{"compound": "wurtzite-stannite ZnAg2GeS4", "system": "evaluated at temperature T = 300 K", "method": "DFT (r2SCAN)", "phonon frequency at which cumulative κ_lat reaches 50% of the total [cm^-1]": 28, "phonon frequency at which cumulative κ_lat reaches 90% of the total [cm^-1]": 109}